First-principles data

| compound | space group | functional | Sommerfeld constant γ [mJ/(mol K²)] |
|---|---|---|---|
| tetragonal In2Au4Na | I4/mcm | PBEsol with the coupling to phonons | 7.34 |
| orthorhombic Pt3La2Si | Pmm2 | PBEsol with the coupling to phonons | 11.74 |
| rhombohedral Ti5ON4 | R-3m | PBEsol with the coupling to phonons | 23.38 |